{"compound": "GaBi2Te3Cl3", "space_group": "P-3", "system": "NM calculation", "method": "r2SCAN+rVV10", "formation energy [eV/atom]": -0.7}
{"compound": "FePO4", "space_group": "I-4", "method": "PET-OMat, quasi-harmonic to first order (on a structure that the potential relaxed and DFT didn't)", "mean linear thermal expansion at 300 K by a learned potential [10⁻⁶/K]": -1.6, "thermal expansion along a at 300 K by a learned potential [10⁻⁶/K]": -35.4, "thermal expansion along b at 300 K by a learned potential [10⁻⁶/K]": -35.4, "thermal expansion along c at 300 K by a learned potential [10⁻⁶/K]": 66.1}
{"compound": "TaZrGe2", "space_group": "R-3m", "method": "PET-OMAD-S (machine-learned potential)", "remark": "without LO-TO splitting", "highest zone-center phonon frequency [cm-1]": 252}
{"compound": "CuMn4Ge3O12", "space_group": "P1", "method": "r2SCAN meta-GGA", "density [g/cm³]": 5.66, "energy above competing phases [meV/atom]": 67, "cohesive energy [eV/atom]": 4.92, "states at Fermi level [per eV per atom]": 0.28}
{"compound": "AlMoTiC", "space_group": "P6_3mc", "method": "r2SCAN meta-GGA", "volume [Å³/atom]": 13}
{"compound": "GaTlTe2", "space_group": "I4/mcm", "method": "r2SCAN+rVV10", "calculated least direct gap [eV]": 0.75}
{"compound": "TiKO2", "space_group": "R-3m", "method": "r2SCAN meta-GGA", "remark": "the magnetic order is undecided", "net magnetic moment [μB/atom]": 0.0}
{"compound": "AgCsH2", "space_group": "I4/mcm", "method": "DD-RSH-CAM with spin-orbit coupling", "calculated band gap [eV]": 3.5}